Computed values

* HfFeMg4 in F-43m, No. 216: BLYP (remark: not the ground state) total spin moment 0.93 μB/formula unit
* TiV2MoO6 in R3, No. 146: r2SCAN+SOC (remark: doubtful; other calculations of this phase find no net moment) total spin moment 2.00 μB/formula unit
* Fe2Pd3Cu in P4/mmm, No. 123: DFT (LDA) total spin moment 6.91 μB/formula unit
* BaFe2Te2Se in Amm2, No. 38: DFT-r2SCAN total spin moment 0.00 μB/formula unit
* TlPb2O2Br in P4/nmm, No. 129: HSE06+D3 total spin moment 0.00 μB/formula unit
* Y6FeBi2 in P-62m, No. 189: AM05 total spin moment 0.51 μB/formula unit
* MgHfN2 in R-3m, No. 166: DFT-HSE06 total spin moment 0.00 μB/formula unit
* CeNbO4 in C2/c: PBEsol+SOC total spin moment 0.93 μB/formula unit
* Fe4AsSe7 in R3: DFT-r2SCAN total spin moment 1.00 μB/formula unit
* SrPd2AuAl2 in Cmmm, No. 65: DFT-r2SCAN total spin moment 0.00 μB/formula unit
* Rb3Lu2(PO4)3 in C2/c, No. 15: DFT-r2SCAN total spin moment 0.00 μB/formula unit
* TiFe40Zn7 in P-42m: DFT-r2SCAN total spin moment 102.02 μB/formula unit